DFT results

r2SCAN+rVV10 gives tetragonal ZrO2 (101) grown on single-layer SnS2 (remark: this method missed its lab check) a static permittivity of the film's bulk crystal along the normal of 49.9 and an electronic permittivity of the film's bulk crystal along the normal of 5.11. r2SCAN+rVV10 gives TiO2 (101) [P42/mnm] grown on Pd (111) (remark: this method missed its lab check) a static permittivity of the film's bulk crystal along the normal of 476 and an electronic permittivity of the film's bulk crystal along the normal of 7.46. r2SCAN+rVV10 predicts that ScAlN2 (110) grown on Pd (110) (remark: this method missed its lab check) has a static permittivity of the film's bulk crystal along the normal of 10.3 and an electronic permittivity of the film's bulk crystal along the normal of 5.37.